Sc3MgPtP5 (R-3m) by r2SCAN+rVV10 => unit cell volume (hexagonal axes, Z = 12) 2180 Å³
SbPo (Fm$\bar{3}$m, cubic) by r2SCAN+rVV10 => unit cell volume 264.4 Å³, number of formula units Z 4
Bi$_4$TeS$_5$ (R3m, rhombohedral) by r2SCAN+rVV10 => unit cell volume (hexagonal axes) 824.4 Å³, number of formula units Z 3
IrPdGe (P4/nmm, tetragonal) by SevenNet-l3i5 (machine-learned potential) => unit cell volume (Z = 2) 97.20 Å³
silver gold telluride (Ag3AuTe2) (R32) by DFT-PBEsol => unit cell volume (hexagonal axes) 499.6 Å³, number of atoms in the cell 18
Si$_5$Se$_6$ (R$\bar{3}$m, rhombohedral) by r2SCAN+D4 => unit cell volume (hexagonal axes) 682.8 Å³, number of formula units Z 3
ScYAsBi (R3m) by DFT-PBEsol => unit cell volume (hexagonal axes) 297.3 Å³, number of formula units Z 3
Ru$_5$Mn$_3$ (I4/mmm, tetragonal) by MACE-MPA-0 (machine-learned potential) (remark: not the ground state) => unit cell volume 212.1 Å³, number of formula units Z 2
IrF3 (R-3c) by DFT-HSE06 => unit cell volume (hexagonal axes) 298.6 Å³, number of atoms in the cell 24, volume per atom 12.44 Å³
cubic perovskite potassium trifluoromanganate by DFT-PBE => unit cell volume (5 atoms) 76.10 Å³
C14 SrMg$_2$ by DFT-r2SCAN => unit cell volume (12 atoms) 376.9 Å³
Ag$_3$NiPd$_3$O$_8$ (C2/m, monoclinic) by r2SCAN+U => unit cell volume 369.0 Å³, number of atoms in the cell 30
cubic perovskite potassium calcium trifluoride by PET-MAD-S 1.6 (machine-learned potential) => unit cell volume (Z = 1) 85.69 Å³
YBiO$_4$ (I4$_1$/amd, tetragonal) by r2SCAN+rVV10 => unit cell volume (Z = 4) 369.6 Å³
LiAuI$_2$ (F222, orthorhombic) by r2SCAN+rVV10 => unit cell volume 2086 Å³, number of formula units Z 16
MgZrNi (P-62m) by DFT-PBEsol => unit cell volume 151.7 Å³, number of atoms in the cell 9